Simulation summary

Q: What does r2SCAN+rVV10 give for tetragonal Ba₄InSb₃O₁₂ (P4/mmm)?
A: The unit-cell volume is 293.0 Å³, the number of formula units Z is 1 and the volume per atom is 14.65 Å³.

Q: What does PET-MAD-S 1.6 (machine-learned potential) give for orthorhombic InSbPAs (Pmm2)?
A: The unit-cell volume (Z = 1) is 96.53 Å³.

Task: estimate the MS0 result for Ti2AgAl3 (P3m1).
Answer: unit-cell volume (6 atoms) 100.7 Å³

Q: What does DFT (r2SCAN) give for orthorhombic TmNi₂RuBe₂ (Cmmm)?
A: The unit-cell volume (Z = 2) is 150.2 Å³ and the volume per atom is 12.52 Å³.

Q: What does DFT (r2SCAN) give for orthorhombic FrRb₂PtO₄ (Immm)?
A: The unit-cell volume (16 atoms) is 352.6 Å³.

Task: estimate the DFT (r2SCAN) result for triclinic Sr₂CuAu₃Sn₄ (P1).
Answer: unit-cell volume (10 atoms) 247.1 Å³

Q: What does SCAN give for cubic NbO (Pm-3m)?
A: The unit-cell volume (Z = 3) is 76.32 Å³ and the volume per atom is 12.72 Å³.

Q: What does DFT (r2SCAN) give for YGaO3 (C2/m)?
A: The unit-cell volume is 250.0 Å³ and the number of formula units Z is 4.

Q: What does r2SCAN+rVV10 give for trigonal VSe₂ (P-3m1) (remark: doubtful)?
A: The unit-cell volume is 61.88 Å³ and the number of formula units Z is 1.

Q: What does revPBE give for orthorhombic Rb(H₂SeO₃)(HSeO₃) (P2₁2₁2₁)?
A: The unit-cell volume is 835.7 Å³ and the number of formula units Z is 4.

Task: estimate the MACE-MPA-0 (machine-learned potential) result for tetragonal Pb₂ZrTiO₆ (P4mm).
Answer: unit-cell volume 143.1 Å³ and number of atoms in the cell 10

Task: estimate the DFT (LDA) result for RbPt4Tl (Cmmm).
Answer: unit-cell volume (Z = 2) 270.0 Å³

Task: estimate the PBE+U result for Sr2Fe2GeO7 (P21).
Answer: unit-cell volume (Z = 2) 370.8 Å³

Q: What does DFT (r2SCAN) give for monoclinic SrV₃O₈ (C2/m)?
A: The unit-cell volume (Z = 2) is 338.9 Å³ and the volume per atom is 14.12 Å³.

Task: estimate the DFT-PBEsol result for Sc2GaBN4 (P1) (remark: doubtful: a reported test of magnetic order or of stability may not show what is said of it).
Answer: unit-cell volume 93.55 Å³ and number of formula units Z 1

Q: What does TM give for orthorhombic ReB (Pnma)?
A: The unit-cell volume is 80.94 Å³, the number of formula units Z is 4 and the volume per atom is 10.12 Å³.